Computed values

Compound & Space group & Theory & Result \\
\hline
Ca₂Pt₄CuAs₃ & No. 115 & r2SCAN & calcium electric field gradient (Vzz) 0.28 ×10²¹ V/m²; ηQ(Ca) 0.18; magnitude of e²qQ/h at the Ca site 0.275 MHz; highest nuclear quadrupole resonance frequency of calcium 0.059 MHz; copper electric field gradient (Vzz) 1.28 ×10²¹ V/m²; ηQ(Cu) 0.00 \\
Cu₂Si & No. 12 & r2SCAN & interband ε2 at 0.5 eV 44; interband ε2 at 0.75 eV 46; interband ε2 at 1 eV 37; interband ε2 at 1.25 eV 36; interband ε2 at 1.5 eV 30; interband ε2 at 2 eV 24 \\